DFT results

1. SrFe2(PO4)2 (P21/c): HSE06 calculated minimum direct energy gap 4.03 eV
2. NaBa4B3N6 (Im-3m): HSE06 calculated minimum direct energy gap 3.73 eV
3. calcium tungsten oxide CaWO4 (I4_1/amd): r2SCAN0 calculated minimum direct energy gap 7.25 eV, D_calc 5.36 g/cm3 [experiment: CaWO4 (scheelite, I41/a): density = 6.11 g/cm³]
4. Ca2LuBiO6 (P21/c): HSE06 calculated minimum direct energy gap 3.87 eV, calculated band gap including spin-orbit coupling 3.75 eV, calculated minimum vertical band gap in the presence of SOC 3.89 eV
5. Cs2Ge3Cl8 (C2/m): HSE06 calculated minimum direct energy gap 3.69 eV, calculated band gap including spin-orbit coupling 3.68 eV
6. barium calcium fluoride Ba4CaF10 (I4/m): HSE06 calculated minimum direct energy gap 8.78 eV, calculated band gap including spin-orbit coupling 8.70 eV
7. magnesium phosphide MgP4 (P4_12_12): HSE06 calculated minimum direct energy gap 2.13 eV, calculated band gap including spin-orbit coupling 2.12 eV
8. calcium aluminum telluride CaAl2Te4 (I422): HSE06 calculated minimum direct energy gap 2.17 eV, calculated band gap including spin-orbit coupling 1.86 eV, calculated minimum vertical band gap in the presence of SOC 2.16 eV
9. strontium indium sulfide SrIn2S4 (Imma): r2SCAN calculated minimum direct energy gap 0.56 eV
10. MgPdTeO6 (P-31c): HSE06 calculated minimum direct energy gap 3.47 eV, calculated band gap including spin-orbit coupling 3.45 eV, calculated minimum vertical band gap in the presence of SOC 3.48 eV
11. potassium sodium silver fluoride K3Na2AgF9 (C2/m): HSE06 calculated minimum direct energy gap 0.38 eV
12. La2Fe2O3S2 (I4/mmm): r2SCAN calculated minimum direct energy gap 0.64 eV
13. Ra2LaPaO6 (C2/m): HSE06 calculated minimum direct energy gap 5.20 eV, calculated band gap including spin-orbit coupling 4.83 eV, calculated minimum vertical band gap in the presence of SOC 4.83 eV
14. Hg2Nb2O7 pyrochlore: r2SCAN calculated minimum direct energy gap 1.54 eV
15. barium tin fluoride BaSnF4 (Amm2): HSE06 calculated minimum direct energy gap 5.45 eV, calculated band gap including spin-orbit coupling 4.25 eV, calculated minimum vertical band gap in the presence of SOC 5.43 eV
16. Cr2Si2O7 (C2/m): r2SCAN+U+rVV10 calculated minimum direct energy gap 3.23 eV
17. cesium nickel cobalt selenide Cs2Ni2CoSe4 (P-1): HSE06 calculated minimum direct energy gap 2.22 eV, D_calc 4.84 g/cm3, decomposition energy ΔEd (compound minus competing phases) 75 meV atom⁻¹
18. CsSBr2 (C2): HSE06 calculated minimum direct energy gap 2.91 eV, calculated band gap including spin-orbit coupling 2.86 eV
19. intermetallic Zr2NiPdSn2 (Pm): HSE06 calculated minimum direct energy gap 0.51 eV, calculated band gap including spin-orbit coupling 0.39 eV, calculated minimum vertical band gap in the presence of SOC 0.50 eV
20. BaNiTeO6 (P312): r2SCAN+U calculated minimum direct energy gap 1.89 eV, calculated band gap including spin-orbit coupling 1.86 eV, calculated minimum vertical band gap in the presence of SOC 1.86 eV
21. Ca(BF4)2 (C2/m): HSE06 calculated minimum direct energy gap 10.35 eV, calculated band gap including spin-orbit coupling 10.32 eV
22. Heusler Ru2TaAl (Fm-3m): HSE06 calculated minimum direct energy gap 0.91 eV, calculated band gap including spin-orbit coupling 0.40 eV, calculated minimum vertical band gap in the presence of SOC 0.75 eV
23. BiHfTaO6 (Pna21): HSE06 calculated minimum direct energy gap 5.03 eV, D_calc 9.22 g/cm3, decomposition energy ΔEd (compound minus competing phases) 32 meV atom⁻¹
24. barium iridium oxide Ba3IrO7 (P4/mbm): HSE06 calculated minimum direct energy gap 0.32 eV